Calculated properties

Formula & Symmetry & Theory & Result \\
\hline
O6RuScSr & P312, #149 & r²SCAN & atomic volume 14.2 Å³/atom \\
LiAsTe2 & C2/m & r2SCAN+rVV10 & net magnetization 0.00 μB/atom \\